Simulation summary

compound, symmetry, case, method, remark, result
calcium nickel silicide CaNiSi2, Cmcm, -, HISS, -, calculated E_gap 0.0 eV
Mg4P6N12S, I-43m, -, DFT (r2SCAN), -, first moment of the normalized magnesium partial phonon density of states 306 cm⁻¹; first moment of the normalized phosphorus partial phonon density of states 593 cm⁻¹; first moment of the normalized nitrogen partial phonon density of states 673 cm⁻¹; first moment of the normalized sulfur partial phonon density of states 241 cm⁻¹
cesium potassium nickel iodide CsKNiI4, P2_1/m, -, r²SCAN+U+rVV10, -, volume 41 Å^3/atom
2H-LiTaSe2, P6_3/mmc, -, r²SCAN shifted to the HSE06 gap, -, calculated E_onset − E_g 0.78 eV; direct-transition absorption onset at α = 10 × 10⁴ cm⁻¹ 1.85 eV; α_dir(589 nm) 14 per μm; ideal PCE at 0.5 μm absorber thickness (direct transitions only) 12.8 %
NaS2, I-42d, "N on S's site, site 16e at 0.12 0.65 0.65, in the growth that favours it most", r²SCAN with HSE06 band edges, -, defect formation energy with E_F halfway between the VBM and CBM 2.68 eV
intermetallic Ba6PtAu, P-31c, -, DFT (r2SCAN), -, μ_0M 0.014 T; Fermi-level spin polarization 2 %
Ba3Au2Zn2As4, P-3m1, -, r²SCAN+rVV10, -, volume 26 Å^3/atom
BaBPO5, P3221, Ba vacancy, hybrid DFT (HSE06), further charges may be stable, double donor level (+2/+1) above E_v 0.29 eV; double donor level (+2/+1) below E_c 7.24 eV; transition level (+1/-1) above E_v 0.94 eV; transition level (+1/-1) below E_c 6.59 eV; double acceptor level (-1/-2) above E_v 1.06 eV; double acceptor level (-1/-2) below E_c 6.47 eV
beryllium cadmium tin phosphide BeCdSn2P4, I-4, T = 600 K, DFT (r2SCAN), -, median MFP of heat-carrying phonons 160 nm; median group speed of heat-conducting phonon modes 2.5 km s⁻¹; median lifetime of heat-carrying phonons 54 ps
tetragonal Ca4Sb2O(001) covered by orthorhombic Ag3PS4(100), -, -, r²SCAN+rVV10 with HSE06 band edges, -, E_v(Ag3PS4) - E_v(Ca4Sb2O) -2.17 eV; E_c(Ag3PS4) - E_c(Ca4Sb2O) -1.24 eV
BiPbOx glass (Bi:Pb = 55:45), -, -, r²SCAN+rVV10, a learned potential made the glass; the cells have voids, mass density ρ_m 8.23 g/cm3
intermetallic Ca3Pd3Zn, Cmcm, -, DFT (r2SCAN), -, Fermi-level density of states 0.35 per eV per atom
potassium copper zinc fluoride KCuZnF6, Imma, -, DFT (r2SCAN), -, enthalpy of formation -2.3 eV/atom
Zr6NiZn5, Immm, -, DFT (r2SCAN), -, magnetic moment on the nickel atom 0.86 Bohr magnetons
intermetallic MgCu6Al8, R-3, -, DFT (r2SCAN), -, C15 -16.8 GPa
ScAuAl, P-62c, -, DFT (r2SCAN), -, mean E_vac for a set of vacancies 1.69 eV
CoNi4Cu, P4/mmm, -, DFT (r2SCAN), -, real part of the relative permittivity at 633 nm -12; imaginary part of the dielectric function at 633 nm 21
mercury tantalum oxide HgTaO3, P4_12_12, -, DFT (PBEsol), -, B_0 112 GPa
C13H13N3O2S, P-1, -, r²SCAN+rVV10, -, shortest C–H distance 1.08 Å; shortest C–O distance 1.21 Å; shortest C–N distance 1.33 Å; d_NN(C–C) 1.39 Å; shortest C–S distance 1.75 Å
Ti5PtZn2, I4/mmm, -, DFT (r2SCAN), -, Fermi-level density of states 0.85 per eV per atom
SrEuZn2O2S2, P3m1, -, hybrid DFT (HSE06), -, calculated E_gap 1.0 eV
CeSbBr6, C2/m, -, r²SCAN+rVV10, -, enthalpy of formation -1.3 eV/atom
tetragonal Heusler Rh2CoSb, -, "(100) slab, 3.9 Å slab", PET-OMat-S (machine-learned potential), -, specific surface energy 1.5 J/m²
intermetallic Zr5AgIn3, P6_3/mcm, -, DFT (r2SCAN), -, width of the hyperbolic region 0.00 eV; average interband ε₂ between 800 and 2500 nm 33